Simulation summary

Compound & Space group & Theory & Result \\
\hline
orthorhombic La$_{2}$VO$_{5}$ & P2$_{1}$2$_{1}$2$_{1}$ & r2SCAN+U & unit cell volume (Z = 4) 421.8 Å³; volume per atom 13.18 Å³ \\
monoclinic Li$_{3}$CrV$_{2}$O$_{6}$ & C2/m & r2SCAN+U+rVV10 & unit cell volume (24 atoms) 211.0 Å³ \\
orthorhombic Gd$_{2}$RuO$_{6}$ & P2$_{1}$2$_{1}$2$_{1}$ & r²SCAN & cell volume V (36 atoms) 476.6 Å³ \\
tetragonal ScRuPtSn & I-4m2 & PET-OMat-S (machine-learned potential) & conventional cell volume 137.0 Å³; number of formula units Z 2 \\